MnPd4In (C2/m) was studied in r2SCAN meta-GGA, where its distance to the convex hull equals 52 meV atom⁻¹, its cohesive energy equals 4.14 eV/atom, its density of states at the Fermi level equals 0.35 per eV per atom, its unenhanced Sommerfeld coefficient γ equals 4.92 mJ/(mol K²) and its density equals 10.51 g/cm3.

Within DFT (PBEsol), HfTe2 (P-3m1) is found to have a mean linear expansion coefficient α at 300 K of 15.84 ppm/K, an overall Grueneisen parameter (T = 300 K) of 0.877, a heat capacity at constant pressure (300 K) of 74.52 J/(mol K) and an absolute entropy at 298.15 K of 131.25 J/(mol K).

Within r2SCAN meta-GGA, Zr4Ti3 (P63/m) is found to have a distance to the convex hull of 49 meV atom⁻¹, a cohesive energy of 5.21 eV/atom, a density of states at the Fermi level of 0.97 per eV per atom, an unenhanced Sommerfeld coefficient γ of 15.96 mJ/(mol K²) and a density of 5.79 g/cm3.

FeB-type TiSi (Pnma) (+1% biaxial strain in the (001) plane) was studied in PBEsol+DMFT, where its Sommerfeld coefficient equals 1.282 mJ/(mol K²).

Within r2SCAN meta-GGA, Gd2Mo3O12 (Pba2) is found to have a CV at 50 K of 78 J/(mol K), a CV at 100 K of 170 J/(mol K), a CV at 200 K of 269 J/(mol K), a CV at 298 K of 320 J/(mol K), a CV at 600 K of 386 J/(mol K) and a CV at 1000 K of 408 J/(mol K).

Within r2SCAN meta-GGA, V3W2Cr4 (P-3m1) is found to have a distance to the convex hull of 80 meV atom⁻¹, a cohesive energy of 4.84 eV/atom, a density of states at the Fermi level of 0.49 per eV per atom, an unenhanced Sommerfeld coefficient γ of 10.35 mJ/(mol K²), a density of 10.38 g/cm3 and a formation energy with SOC of 0.046 eV/atom.

Zr4RhPd (P4/mcc) was studied in r2SCAN meta-GGA, where its distance to the convex hull equals 10 meV atom⁻¹, its cohesive energy equals 5.92 eV/atom, its density of states at the Fermi level equals 1.20 per eV per atom, its unenhanced Sommerfeld coefficient γ equals 16.98 mJ/(mol K²) and its density equals 7.95 g/cm3.

Y2Ni2Zn (Immm) was studied in PBEsol+DMFT, where its Sommerfeld coefficient equals 8.845 mJ/(mol K²).

Sc2As (P-62m) was studied in r2SCAN meta-GGA, where its distance to the convex hull equals 25 meV atom⁻¹, its cohesive energy equals 4.72 eV/atom, its density of states at the Fermi level equals 0.49 per eV per atom, its unenhanced Sommerfeld coefficient γ equals 3.42 mJ/(mol K²) and its density equals 4.58 g/cm3.

Within PBEsol+DMFT, Ru7Pt (P4/mmm) is found to have a Sommerfeld coefficient of 21.960 mJ/(mol K²).

Within r²SCAN+rVV10, MgSnAsP (Cc) is found to have a S_vib at 50 K of 15.6 J/(mol K), a S_vib at 100 K of 42.4 J/(mol K), a S_vib at 200 K of 90.0 J/(mol K), a S_vib at 298 K of 124.4 J/(mol K), a S_vib at 600 K of 190.4 J/(mol K) and a S_vib at 1000 K of 240.8 J/(mol K).

MoGaAl (P-1) was studied in r2SCAN meta-GGA, where its distance to the convex hull equals 105 meV atom⁻¹, its cohesive energy equals 4.19 eV/atom, its density of states at the Fermi level equals 0.22 per eV per atom, its unenhanced Sommerfeld coefficient γ equals 1.59 mJ/(mol K²) and its density equals 7.02 g/cm3.